Calculated properties

* amorphous Ge24Se56S20: r2SCAN with HSE06's shift (remark: a learned potential made the glass) refractive index at 1550 nm 2.339
* amorphous Ge30Te26Se16S28 (at.%): r2SCAN with HSE06's shift (remark: a learned potential made the glass) refractive index at 1550 nm 2.752
* amorphous Ga18Ge35Te26Se21 (at.%): r2SCAN with HSE06's shift (remark: a learned potential made the glass) refractive index at 1550 nm 3.983
* amorphous Ge37Te34Se29: r2SCAN with HSE06's shift (remark: a learned potential made the glass) refractive index at 1550 nm 3.496
* amorphous Ge50Te19Se31 (at.%): r2SCAN with HSE06's shift (remark: a learned potential made the glass) refractive index at 1550 nm 4.156
* amorphous Ga19S81 (at.%): r2SCAN with HSE06's shift (remark: a learned potential made the glass) refractive index at 1550 nm 2.169
* amorphous In19Sb49Te32 (at.%): r2SCAN with HSE06's shift (remark: a learned potential made the glass) refractive index at 1550 nm 5.735
* amorphous Ge11Si29Te60 (at.%): r2SCAN with HSE06's shift (remark: a learned potential made the glass) refractive index at 1550 nm 3.107